Computed values

| Compound | Space group | Theory | Calculated density [g/cc] | Energy above the convex hull of competing phases [meV/atom] | Cohesive energy [eV per atom] | expt. |
|---|---|---|---|---|---|---|
| CaCN$_{2}$ | R$\bar{3}$m, No. 166 | r²SCAN | 2.30 | -453 | 5.84 | density = 2.29 g/cm³ (given as specific gravity) |